HSE06, with r2SCAN's spin-orbit correction predicts that β-silver metavanadate in Cm, no. 8 (remark: relaxed again to an a axis 11% shorter than its try's) has a theoretical energy gap of the photodiode's absorbing layer of 3.33 eV.

HSE06, with r2SCAN's spin-orbit correction gives BeIrSbTe2 in Pca21 (wavelength: 430, thickness: 500, diameter: 20, bias: 1.2, gap: HSE06, bands: semilocal) a theoretical energy gap of the photodiode's absorbing layer of 1.46 eV.